compound; space group; theory; linear dichroism at the O 1s absorption edge [Mb]; E_CBM − E_peak for the first O K-edge XANES peak (BSE) [eV]
Al4SiO8; C2/m; BSE on r²SCAN; 2.03; -1.2